According to r²SCAN, Y₃Rh₉GeB₂ [P-3m1] has a cell volume (15 atoms) of 236.8 Å³. At the r2SCAN+rVV10 level, Co₃Ir₃Ni₂Si₄ [I-42m] shows a cell volume of 313.0 Å³ and a number of atoms in the cell of 24. At the GGA-PBEsol level, Sc₃InS₆ [R3] shows a cell volume (hexagonal axes) of 627.4 Å³, a number of formula units Z of 3 and a volume per atom of 20.91 Å³. According to r2SCAN+rVV10, CeNpAsO [P2₁] has a cell volume of 191.7 Å³ and a number of formula units Z of 2.